{"compound": "CaPtH6", "space_group": "R-3m", "method": "r2SCAN with spin–orbit coupling", "SOC-induced valence-band spin splitting [meV]": 0.00, "valence-band spin-splitting coefficient α [eV Å]": 0.00, "CB spin splitting [meV]": 0.00, "conduction-band spin-splitting coefficient α [eV Å]": 0.00}
{"compound": "Cu2UO2(AsO4)2", "space_group": "C2/m", "method": "r2SCAN+U", "magnitude of the Cu spin magnetic moment with spin-orbit coupling [μB]": 0.74}
{"compound": "Ag2S", "space_group": "P212121", "system": "hole-type charge carriers", "method": "r2SCAN with spin–orbit coupling", "remark": "The undoped crystal's own electrons and holes change the coefficient by 10 μV/K or more up to 10²⁰ per cm³ at 300 K, up to 10²⁰ at 600 K and up to 10²⁰ at 900 K, and the second set's often at heavier doping and lower temperature too. Those values, of which some even have their sign reversed, hang on the overlap, and on giving electrons and holes the same relaxation time. r2SCAN can close a real gap. HSE06 gives these bands a gap of 0.11 eV", "S (900 K, doping 1e+18 cm⁻³) [μV/K]": -52, "S (900 K, doping 1e+19 cm⁻³) [μV/K]": -46, "S (900 K, doping 1e+20 cm⁻³) [μV/K]": 27, "S (900 K, doping 1e+21 cm⁻³) [μV/K]": 126}
{"compound": "InAg2Ba4", "space_group": "R-3m", "method": "r2SCAN", "local magnetic moment on In [μB]": 0.06}